First-principles data

Q: What does r2SCAN+U give for triclinic copper metavanadate [No. 2] (remark: without scattering by spins)?
A: The lattice thermal conductivity along the a axis at room temperature from the Boltzmann transport equation with r2SCAN+U is 7.32 W/(m K), the lattice thermal conductivity along the b axis at room temperature (BTE, r2SCAN+U) is 4.70 W/(m K), the κL along c at room temperature (r2SCAN+U, phonon BTE) is 4.52 W/(m K), the largest principal value of the r2SCAN+U BTE lattice thermal conductivity tensor at room temperature is 7.74 W/(m K) and the κl,avg (300 K, isotopically pure, BTE, r²SCAN+U) is 5.16 W/(m K).

Q: What does r2SCAN+U give for tetragonal Sn₂MnO₆ [No. 136] (remark: without scattering by spins)?
A: The lattice thermal conductivity along the a axis at room temperature from the Boltzmann transport equation with r2SCAN+U is 27.62 W/(m K), the lattice thermal conductivity along the b axis at room temperature (BTE, r2SCAN+U) is 27.62 W/(m K), the κL along c at room temperature (r2SCAN+U, phonon BTE) is 32.96 W/(m K), the largest principal value of the r2SCAN+U BTE lattice thermal conductivity tensor at room temperature is 32.96 W/(m K) and the κl,avg (300 K, isotopically pure, BTE, r²SCAN+U) is 30.70 W/(m K).